First-principles data

[LAK] CrRhNi₂ (space group F222), +2.4% biaxial strain parallel to (001): density of states within about 0.4 eV of the Fermi level = 0.972 states/eV per atom, spin polarisation near the Fermi level = -28.64 %, largest spin moment on one atom = 3.110 μB
[PBEsol] SrMgCu₁₀ (space group Pmmm), neutral copper vacancy (V_{Cu}) (site 5 of 5), 24-atom supercell: density of states within about 0.4 eV of the Fermi level = 0.336 states/eV per atom
[PBEsol] MoCo₃ (space group I4/mmm), neutral molybdenum vacancy (V_{Mo}), 32-atom supercell: density of states within about 0.4 eV of the Fermi level = 1.245 states/eV per atom, spin polarisation near the Fermi level = -22.88 %, net spin moment of the cell = 17.43 μB, largest spin moment on one atom = 1.261 μB
[rVV10] Nb₂VMn₃ (space group P6₃/mmc), 120° spin configuration (remark: doubtful): density of states within about 0.4 eV of the Fermi level = 1.530 states/eV per atom, largest spin moment on one atom = 0.000 μB, energy relative to the parallel start = 5.656 meV per Mn atom
[r²SCAN+D3(BJ)] CuSbF₆ (space group P3m1): density of states within about 0.4 eV of the Fermi level = 0.162 states/eV per atom, spin polarisation near the Fermi level = -90.64 %, largest spin moment on one atom = 0.713 μB
[HSE06] SrMgNiPdSi₂ (space group P2/m): density of states within about 0.4 eV of the Fermi level = 0.318 states/eV per atom
[LDA] Li2WF6 (space group P-31m), neutral F vacancy, 27-atom cell: density of states within about 0.4 eV of the Fermi level = 0.896 states/eV per atom
[HISS] Ta2Nb3C2N3 (space group P3m1), neutral N vacancy (site 2 of 3), 40-atom cell: density of states within about 0.4 eV of the Fermi level = 0.340 states/eV per atom
[HISS] TaHfSe₄ (space group P2/m): density of states within about 0.4 eV of the Fermi level = 0.289 states/eV per atom
[HISS] HfTaPdSb₃ (space group I2₁2₁2₁): density of states within about 0.4 eV of the Fermi level = 0.395 states/eV per atom
[PBEsol+SOC] La₂Zn₁₇ (space group R-3m): density of states within about 0.4 eV of the Fermi level = 0.269 states/eV per atom
[LDA] Ti₆SnGePt (space group P-6): density of states within about 0.4 eV of the Fermi level = 1.080 states/eV per atom
[r²SCAN] Zr₃Ir₆Fe₂Co (space group C2/m) (remark: doubtful: it relaxed to a cell whose proportions differ from the given one's by over 8%): density of states within about 0.4 eV of the Fermi level = 0.620 states/eV per atom, spin polarisation near the Fermi level = -44.59 %, highest zone-centre vibration of the computed cell = 257.1 cm⁻¹, largest spin moment on one atom = 3.321 μB, energy of mixing from ZrIr2Co and ZrIr2Fe in the P4/mmm structure = -14.26 meV/atom
[SOGGA] WC-type MoC: density of states within about 0.4 eV of the Fermi level = 0.234 states/eV per atom
[r²SCAN] SnPtS2Te2 (space group Imm2), +1% uniaxial strain along [010]: density of states within about 0.4 eV of the Fermi level = 0.183 states/eV per atom, energy relative to the unstrained cell = 0.417 meV/atom, uniaxial stress, positive in tension = 0.482 GPa
[HISS] Zr₄V₃N₇ (space group R3m), scandium at the zirconium position (Sc_{Zr}) (site 2 of 4), Sc doping level: 25%: density of states within about 0.4 eV of the Fermi level = 0.298 states/eV per atom
[TM] NiIn (space group Cmmm), P = 9 GPa: density of states within about 0.4 eV of the Fermi level = 0.454 states/eV per atom
[PBEsol] HfTi2Mn8Zn (space group P3m1): density of states within about 0.4 eV of the Fermi level = 1.141 states/eV per atom, shear modulus (Hill average) = 74.19 GPa, Young's modulus (Hill average) = 200.9 GPa, elastic constant C11 = 332.0 GPa, elastic constant C12 = 197.0 GPa, elastic constant C13 = 160.5 GPa
[PBEsol] SrAg₃Ga₉ (space group P-1), neutral gallium vacancy (V_{Ga}) (10-fold site), 26-atom supercell: density of states within about 0.4 eV of the Fermi level = 0.327 states/eV per atom
[HSE06] BaAgIn6 (space group P4/mmm): density of states within about 0.4 eV of the Fermi level = 0.290 states/eV per atom
[HISS] ScCoFeGe₂ (space group I-4m2), zinc at the iron position (Zn_{Fe}), site fraction 1/5: density of states within about 0.4 eV of the Fermi level = 0.293 states/eV per atom
[PBEsol] WGe₂ (space group I4/mmm): density of states within about 0.4 eV of the Fermi level = 0.272 states/eV per atom, highest zone-centre vibration of the computed cell = 270.2 cm⁻¹
[PBEsol] Au9CuIn2 (space group P4/mmm), Co substituting for Au (site 4 of 4), 1 in 18: density of states within about 0.4 eV of the Fermi level = 0.415 states/eV per atom, spin polarisation near the Fermi level = -19.91 %, largest spin moment on one atom = 1.381 μB
[r²SCAN] HfTi₆In (space group P-6m2): density of states within about 0.4 eV of the Fermi level = 1.076 states/eV per atom